Computed values

Crystal & Symmetry & experiment & Theory & Remark & Heat of formation [eV atom⁻¹] \\
\hline
ordered Cd$_{0.2}$Zn$_{0.8}$Se & No. 119 & - & r2SCAN & - & -0.8 \\
BaMgIn2Ge & Imm2 & - & PET-OMat-S (machine-learned potential) & - & -0.4 \\
V$_{6}$CN$_{2}$ & No. 136 & - & r2SCAN & - & -0.8 \\
intermetallic In$_{2}$Au$_{2}$Sn$_{3}$ & No. 139 & - & HSE06 & doubtful: it includes the strain energy of another functional's geometry & 0.0 \\
Pb$_{3}$Mg$_{3}$Se$_{5}$Te & No. 156 & - & AM05 & doubtful: it includes the strain energy of another functional's geometry & -0.7 \\
Au$_{2}$Ag$_{6}$TeSe$_{3}$ & No. 146 & - & mBEEF & doubtful: it includes the strain energy of another functional's geometry & -0.1 \\
intermetallic Na$_{5}$Bi$_{2}$ & No. 72 & - & r2SCAN & - & -0.4 \\
Ca2NF & R3m & - & r2SCAN & - & -2.2 \\
Ga$_{4}$P$_{2}$AsSb & No. 156 & - & WC & doubtful: it includes the strain energy of another functional's geometry & -0.2 \\
YF3 & P63/mmc & YF3 (Pnma): formation enthalpy -1718.8 kJ/mol, or -4.4535 eV/atom (298 K) & r2SCAN & - & -4.4 \\
intermetallic Mg$_{2}$Ag$_{4}$Au$_{3}$ & No. 12 & - & r2SCAN & - & -0.3 \\
Pd13Cu3 & Amm2 & - & r2SCAN & - & 0.0 \\